DFT results

1. BaSrTe4 in P4/nbm: HSE06+SOC thermopower S (undoped, a direction, 900 K) 0 μV/K